{"formula": "CaLaPd5Ge2", "sg": "P4/mmm", "xc": "r²SCAN", "volume of the unit cell [Å³]": 168.1, "number of atoms in the cell": 9}
{"formula": "CsBaLuI6", "sg": "R3", "xc": "PBE", "volume of the unit cell (hexagonal axes, 27 atoms) [Å³]": 1479}
{"formula": "Ba2PbSn3O9", "sg": "P4/mmm", "xc": "PET-MAD-S 1.6 (machine-learned potential)", "volume of the unit cell [Å³]": 208.7, "number of atoms in the cell": 15}
{"formula": "Pd3Tl", "sg": "Pm-3m", "xc": "PBE", "volume of the unit cell [Å³]": 68.20, "number of formula units Z": 1}
{"formula": "Th2RhC2", "sg": "I4/mmm", "xc": "r²SCAN", "volume of the unit cell [Å³]": 179.3, "number of formula units Z": 2}
{"formula": "NaLi2F3", "sg": "P2/m", "xc": "SevenNet-l3i5 (machine-learned potential)", "volume of the unit cell [Å³]": 121.6, "number of atoms in the cell": 12, "volume per atom [Å³]": 10.13}
{"formula": "Na3(BF4)I2", "sg": "I-42m", "xc": "PBE", "volume of the unit cell [Å³]": 454.8, "number of formula units Z": 2, "volume per atom [Å³]": 22.74}
{"formula": "TaMn4PtC2", "sg": "Immm", "xc": "PBEsol", "volume of the unit cell (16 atoms) [Å³]": 167.3}